Simulation summary

## SiTe2 (P21/c), temperature: 900, bands: hse06, carriers: electrons, doping: 19
AMSET without the carriers' screening of phonons (r2SCAN's bands fitted to HSE06's, with spin-orbit coupling) results
n-type Seebeck coefficient S (10¹⁹ cm⁻³, 900 K, AMSET): -432 μV K⁻¹
(S²σ)_max (n-type, T = 900 K, AMSET): 12.4 μW/(cm K²)
maximum n-type power factor along the best axis at 900 K (AMSET): 21.5 μW/(cm K²)
ratio of the maximum n-type power factor along the best axis to the worst-axis power factor at the same carrier concentration (AMSET, 900 K): 3.8
peak n-type ZT at 900 K with an assumed lattice thermal conductivity: 0.81